Simulation summary

compound & functional & remark & valence-band edge of BaTe3 above that of NdS2 [eV] & conduction-band edge of BaTe3 above that of NdS2 [eV] \\
\hline
barium tritelluride (001)/neodymium disulfide (100) heterojunction & r2SCAN+rVV10 with HSE06 band edges & 4f levels left out & -0.57 & -0.20 \\